DFT results

Compound	Space group	Theory	Shortest Li–Cl bond length [angstrom]	Shortest Pb–Cl bond length [angstrom]	Shortest Ag–Cl bond length [angstrom]
LiAgPbCl6	P-31c	r²SCAN+rVV10	2.54	2.57	2.69